r²SCAN+rVV10 gives C9H10N2S (space group No. 2) a mean Bader basin volume (C) of 9.2 Å³, a mean Bader basin volume (H) of 6.0 Å³, a mean Bader basin volume (N) of 12.9 Å³ and a mean Bader basin volume (S) of 31.2 Å³.